HgKRbSe in I-4m2 / BEEF-vdW / conventional cell volume (Z = 2) 292.7 Å³
Ga2Co4VMg in P4/mmm / DFT (PBEsol) / conventional cell volume (Z = 1) 94.50 Å³
TiTaW6 in Pmmm / DFT (r2SCAN) / conventional cell volume (Z = 1) 129.1 Å³
CrFr2H4F10 in P21/c / r²SCAN+U / conventional cell volume (Z = 2) 520.5 Å³ / volume per atom 15.31 Å³
Co7Mo3Nb2Al in R3m / SevenNet-l3i5 (machine-learned potential) / conventional cell volume (hexagonal axes, Z = 3) 504.7 Å³ / volume per atom 12.94 Å³
Os3WTa2Si3 in Ima2 / DFT (PBE) / conventional cell volume (36 atoms) 530.6 Å³
SnMn2K3Br9 in P-3m1 / r²SCAN+U+rVV10 / conventional cell volume (Z = 1) 488.1 Å³ / volume per atom 32.54 Å³
CuPt12Re3 in P4/mmm / DFT (PBEsol) / conventional cell volume (16 atoms) 235.0 Å³ / volume per atom 14.68 Å³